DFT results

orthorhombic Ca3GaAs3 (Pnma, orthorhombic) by r2SCAN meta-GGA -> specific isochoric heat capacity cv at T = 298 K 0.400 kJ/(kg K)